First-principles data

When CsMo3S3 in P63/m is calculated with HSE06, the calculated band gap is 0.00 eV.